DFT results

Nd4Zn12PbSnGe4 (Pmm2) was studied in PBEsol, Reuss's bound at 300 K, where its Reuss lower bound on the bulk modulus at T = 300 K from GGA-PBEsol equals 75.0 GPa.